AgAlHg<sub>2</sub>S<sub>4</sub> in I-42m, no. 121, V<sub>Hg</sub> defect
functional: HSE
remark: further charges may be stable
ε(4+/2+) − E<sub>v</sub>: 0.07 eV
E<sub>c</sub> − ε(4+/2+): 1.49 eV
ε(2+/0) − E<sub>v</sub>: 0.60 eV
E<sub>c</sub> − ε(2+/0): 0.96 eV
ε(0/2−) − E<sub>v</sub>: 0.71 eV
E<sub>c</sub> − ε(0/2−): 0.85 eV